First-principles data

Rb2O6BrCl in Cm by PBE => cell volume V 368.2 Å³, number of formula units Z 2, volume per atom 18.41 Å³
AlMg15 in P-6m2 by r2SCAN => cell volume V (Z = 1) 353.3 Å³
Cu2SrBaSi2 in P-3m1 by PET-OMAD-S (machine-learned potential) => cell volume V (6 atoms) 138.8 Å³, volume per atom 23.13 Å³
Ni2FeHf3 in P4/mmm by PET-OMat-S (machine-learned potential) => cell volume V (Z = 1) 94.83 Å³
RhO2 in P42/mnm by PBE => cell volume V (Z = 2) 64.12 Å³
BeMnO2 in I-42d by PBE+U => cell volume V 156.8 Å³, number of formula units Z 4, volume per atom 9.800 Å³
GaInHf2 in Amm2 by PBEsol => cell volume V 157.9 Å³, number of formula units Z 2
γ-TiAl in P4/mmm by PBEsol => cell volume V 31.53 Å³, number of formula units Z 1, volume per atom 15.76 Å³